When BiBa6B3S12 (P2_1/c) is calculated with PBE0, the unit cell volume is 2289 Å³ and the number of atoms in the cell is 88.